Computed values

HSE06 gives rhombohedral NaSbSe$_{2}$ (space group #166) a unit-cell volume (hexagonal axes) of 309.7 Å³ and a number of formula units Z of 3.
r2SCAN predicts that triclinic Ba$_{2}$UOsO$_{8}$ (space group #2) has a unit-cell volume (Z = 1) of 218.4 Å³ and a volume per atom of 18.20 Å³.